Simulation summary

KOsOF4 in C2/m
functional: DFT-r2SCAN
elastic stiffness constant C46: -3.9 GPa

AgZnGaAl2 in I4mm
functional: PET-OMAD-S (machine-learned potential)
lowest zone-center optical phonon frequency (negative if imaginary): 54.44 cm^-1